Simulation summary

[r²SCAN] RhAu2Zn in P4/mmm, no. 123: maximum ρλ over the transport axes = 10.3 ×10⁻¹⁶ Ω m²
[r²SCAN] Zr4CuZn in I422, no. 97: maximum ρλ over the transport axes = 18.8 ×10⁻¹⁶ Ω m²
[r²SCAN] LaIrIn in Pnma, no. 62: maximum ρλ over the transport axes = 41.9 ×10⁻¹⁶ Ω m²
[r²SCAN] Ba8AgGe2 in C2/m, no. 12: maximum ρλ over the transport axes = 113 ×10⁻¹⁶ Ω m², current spin polarisation P = 21 %
[r²SCAN] MnFe14Ga in Cmmm: maximum ρλ over the transport axes = 13.9 ×10⁻¹⁶ Ω m², current spin polarisation P = 63 %
[r²SCAN] ZrTi2S in Pnma, no. 62: maximum ρλ over the transport axes = 28.6 ×10⁻¹⁶ Ω m²
[r²SCAN] Ni2RhTe4 in P-1, no. 2: maximum ρλ over the transport axes = 32.6 ×10⁻¹⁶ Ω m²
[r²SCAN] Ti6CoNi5 in C2/m, no. 12: maximum ρλ over the transport axes = 27.0 ×10⁻¹⁶ Ω m², current spin polarisation P = -32 %
[r²SCAN] Sc2TiAlN in P4/mmm, no. 123: maximum ρλ over the transport axes = 20.3 ×10⁻¹⁶ Ω m²
[r²SCAN] PdAg4Au5 in P-1, no. 2: maximum ρλ over the transport axes = 11.0 ×10⁻¹⁶ Ω m²
[r²SCAN] CrV3Se6 in P-1: maximum ρλ over the transport axes = 276 ×10⁻¹⁶ Ω m², current spin polarisation P = 100 %
[r²SCAN] Sr8Pt2In in C2/m: maximum ρλ over the transport axes = 40.3 ×10⁻¹⁶ Ω m²
[r²SCAN] ordered BaMg0.25Zn0.75 in P4/mmm, no. 123: maximum ρλ over the transport axes = 18.4 ×10⁻¹⁶ Ω m²
[r²SCAN] Sc6SiP2S3 in C2/m: maximum ρλ over the transport axes = 20.5 ×10⁻¹⁶ Ω m²
[r²SCAN] NbNi2B2 in I4/mmm, no. 139: maximum ρλ over the transport axes = 14.1 ×10⁻¹⁶ Ω m²
[r2SCAN+rVV10] Y5Se7 in C2/m, no. 12: maximum ρλ over the transport axes = 295 ×10⁻¹⁶ Ω m²
[r²SCAN] Hf2Ni in C2/m, no. 12: maximum ρλ over the transport axes = 20.1 ×10⁻¹⁶ Ω m²
[r²SCAN] Pd4PtBi2 in C2/m, no. 12: maximum ρλ over the transport axes = 22.5 ×10⁻¹⁶ Ω m²
[r²SCAN] TiV2Si6 in C222, no. 21: maximum ρλ over the transport axes = 21.6 ×10⁻¹⁶ Ω m²
[r²SCAN] Mn4ZnGa3 in Pmmm, no. 47: maximum ρλ over the transport axes = 16.3 ×10⁻¹⁶ Ω m²
[r²SCAN] Y3AuO in Cmcm: maximum ρλ over the transport axes = 67.6 ×10⁻¹⁶ Ω m²
[r²SCAN] Mg7Ag3 in C2/m: maximum ρλ over the transport axes = 15.5 ×10⁻¹⁶ Ω m²
[r²SCAN] Sr4AgSn8 in Pmm2: maximum ρλ over the transport axes = 78.9 ×10⁻¹⁶ Ω m²
[r²SCAN] Ti3TaCo4 in R-3m: maximum ρλ over the transport axes = 12.5 ×10⁻¹⁶ Ω m², current spin polarisation P = 37 %